Ce4Fe3B6 (R-3m) by r²SCAN -> density 7.34 g/cm³
Li5Sr2Mg2O2F9 (P4mm) by r²SCAN -> density 3.54 g/cm³, energy above competing phases 21 meV/atom, cohesive energy 4.86 eV/atom
KLuZnTe3 (Cmcm) by r2SCAN+rVV10 -> density 5.81 g/cm³, energy above competing phases 12 meV/atom, cohesive energy 3.67 eV/atom
CsKMg2As2 (P4mm) by r²SCAN -> density 3.471 g/cm³, mean distance to the nearest neighbour 2.994 Å, lattice constant a 4.582 Å, lattice constant c 8.439 Å, mean distance from the As site to its 4 nearest neighbours 2.717 Å
glassy germanium-antimony-tellurium (8.3 at.% Ge, 33.3 at.% Sb and 58.3 at.% Te) by r2SCAN+rVV10 (remark: a learned potential made the glass) -> density 5.75 g/cm³
CuZr2MoN4 (Cm), ISPIN = 1 by r²SCAN -> density 6.64 g/cm³, cohesive energy 6.09 eV/atom
KLiGeF6 (P312) by r2SCAN+rVV10 -> density 3.07 g/cm³, energy above competing phases 21 meV/atom, cohesive energy 4.33 eV/atom
BaV4O9 (P2/c) by r2SCAN+U -> density 4.79 g/cm³, energy above competing phases 7 meV/atom
Rb2AuH (R-3m) by HSE06 -> density 4.278 g/cm³, mean distance to the nearest neighbour 3.219 Å, lattice constant a 4.592 Å, lattice constant c 23.53 Å, mean distance from the Rb site to its 6 nearest neighbours 3.305 Å
Ti5Ni4Ir (P4/mmm) by r²SCAN -> density 8.04 g/cm³
Mg4(BH4)(BO3)2F (C2) by r2SCAN+rVV10 -> density 1.70 g/cm³, energy above competing phases 75 meV/atom, cohesive energy 5.09 eV/atom
CaBeP (P6_3/mmc) by r²SCAN -> density 2.61 g/cm³, energy above competing phases 95 meV/atom, cohesive energy 3.96 eV/atom, states at Fermi level 0.38 per eV per atom
KYTe2 (R-3m) by r2SCAN+rVV10 -> density 4.55 g/cm³, energy above competing phases -161 meV/atom, cohesive energy 4.23 eV/atom
La2MnN2 (I4/mmm) by r²SCAN -> density 6.64 g/cm³, energy above competing phases -46 meV/atom, cohesive energy 5.40 eV/atom, states at Fermi level 0.22 per eV per atom
BPS4 (I222) by r2SCAN+rVV10 -> density 2.17 g/cm³, energy above competing phases 13 meV/atom, cohesive energy 4.03 eV/atom; vs experiment: density 1.98 g/cm³ (α, orthorhombic, experimental, not X-ray)
amorphous Hf82Sc18 oxide by r2SCAN+rVV10 (remark: a learned potential made the glass) -> density 8.46 g/cm³
TaBO4 (I4_1/amd) by r²SCAN -> density 8.00 g/cm³, energy above competing phases -68 meV/atom, cohesive energy 7.18 eV/atom; vs experiment: density 7.86 g/cm³ (behierite)
La3AgO5 (R3m) by r²SCAN -> density 6.18 g/cm³, energy above competing phases 49 meV/atom, cohesive energy 6.27 eV/atom
glassy arsenic-selenium-sulfur (40 at.% As, 10 at.% Se and 50 at.% S) by r2SCAN+rVV10 (remark: a learned potential made the glass) -> density 3.35 g/cm³
Ga4TeSe3 (P3m1) by vdW-DF-cx -> density 5.15 g/cm³, energy above competing phases 23 meV/atom
Tl2SiF6 (R-3m) by r²SCAN -> density 6.36 g/cm³, cohesive energy 4.44 eV/atom; vs experiment: Tl2SiF6 (Fm-3m): density 5.72 g/cm³
Sr2Ca2In2N (I4_1/amd) by r²SCAN -> density 4.30 g/cm³, energy above competing phases 10 meV/atom, cohesive energy 3.19 eV/atom, states at Fermi level 0.31 per eV per atom
MgGe2O3 (Pnma) by r²SCAN -> density 4.43 g/cm³, energy above competing phases 240 meV/atom, cohesive energy 4.69 eV/atom
U2Ru2Sn (P4/mbm) by r²SCAN -> density 13.1 g/cm³
La2MoO6 (I4_1/acd) by r2SCAN+U -> density 5.78 g/cm³, energy above competing phases -53 meV/atom
Li2Rh3Si5 (Ibam) by r²SCAN -> density 5.14 g/cm³, energy above competing phases 48 meV/atom, cohesive energy 4.87 eV/atom, states at Fermi level 0.27 per eV per atom
NiAs2O (P2_1/m) by r²SCAN -> density 5.01 g/cm³
melt-quenched amorphous cobalt-hafnium (90 at.% Co and 10 at.% Hf) by r²SCAN (remark: a learned potential made the glass) -> density 9.916 g/cm³, formation energy 0.013 eV/atom
Na4US5 (I4/m) by r²SCAN -> density 3.67 g/cm³, energy above competing phases 31 meV/atom, cohesive energy 3.90 eV/atom
Ba2CeWO6 (P-1) by r2SCAN+U -> density 7.28 g/cm³
Hf2TiNbO (P4/mmm), no spin by r²SCAN -> density 10.29 g/cm³, cohesive energy 6.42 eV/atom, states at Fermi level 0.521 per eV per atom
MgSnO3 (P-31c) by r²SCAN -> density 5.55 g/cm³, energy above competing phases 103 meV/atom, cohesive energy 4.91 eV/atom